First-principles data

Formula  Space group  Theory  Result
SnRu6Mo12Se24  P1  r2SCAN+rVV10  unit cell volume (Z = 1) 909.0 Å³; volume per atom 21.14 Å³
ZnNi2In  P4/mmm  SevenNet-0 (machine-learned potential)  unit cell volume (4 atoms) 55.54 Å³
Sc3Hf2NbIr6  Cmmm  GGA-PBEsol  conventional cell volume 394.4 Å³; number of atoms in the cell 24
CrAl  P4/nmm  MACE-MPA-0 (machine-learned potential)  conventional cell volume (4 atoms) 52.84 Å³
CaCoRuP2  F222  GGA-PBEsol  volume of the unit cell 292.3 Å³; number of formula units Z 4
Sr4Bi2O9  P21/c  r²SCAN  cell volume V (Z = 4) 926.4 Å³; volume per atom 15.44 Å³
BaZnS2  Pnma  GGA-PBEsol  volume of the unit cell (Z = 4) 383.7 Å³; volume per atom 23.98 Å³
LaYMo2N6  Pm  HSE  unit cell volume 159.7 Å³; number of formula units Z 1